DFT results

A Ga atom occupying an In lattice site (GaIn) in a sheet of InSiTe3 (1 in 6) was studied in HSE, where its ionization potential equals 5.68 eV.